| crystal | space group | method | remark | result |
|---|---|---|---|---|
| Ir$_{6}$GeP$_{2}$ | I4/mmm | r²SCAN | - | total spin moment per formula unit 0.00 μB |
| CaY5Co6C6 | P-4m2 | r²SCAN | - | magnetic moment per formula unit 0.00 μB |
| rubidium yttrium plutonium selenide Rb$_{3}$Y$_{2}$PuSe$_{6}$ | C2/m | r2SCAN+rVV10 | - | net magnetic moment per formula unit 5.00 μB |
| Sc4RhBi | P21/m | r²SCAN | - | magnetic moment 1.8 μB per formula unit |
| Ru-Ni-Co compound RuNiCo$_{3}$ | I4mm | GGA-PBE | doubtful; another spin order may be lower | total magnetic moment 6.63 μB per formula unit |
| rubidium platinum selenide RbPt$_{2}$Se$_{3}$ | R-3m | r2SCAN+rVV10 | - | net moment 0.00 μB per formula unit |
| potassium lead manganese fluoride K$_{3}$PbMn$_{2}$F$_{9}$ | P-3m1 | r2SCAN+U | - | net magnetic moment per formula unit 0.00 μB |
| C$_{20}$H$_{28}$N$_{4}$NiO$_{14}$ | P-1 | r2SCAN+rVV10 | - | total magnetic moment per formula unit 2.00 μB |
| palladium silver silicide Pd$_{2}$AgSi | Cmcm | r²SCAN | - | magnetic moment 0.00 μB per formula unit |
| Hg$_{2}$OCl | C2/m | r2SCAN+rVV10 | - | net moment 0.00 μB per formula unit |
| K2MnF4 | I4/mmm | r²SCAN | - | net magnetic moment 0.00 μB per formula unit |
| NaLi2PdH3 | P4/mmm | GGA-PBEsol | - | net moment per formula unit 0.00 μB |